DFT results

Ti3Ga2N in P4132 was studied in r2SCAN, where its absorption cross section per unit volume of a small sphere in water from 400 to 700 nm equals 12 μm²/μm³ and its absorption cross section per unit volume of a small sphere in water from 700 to 1350 nm equals 6.1 μm²/μm³.